{"compound": "Zr4RhGe", "space_group": "I422", "method": "PBEsol", "remark": "doubtful", "Drude plasma energy (in the basal plane) [eV]": 1.772}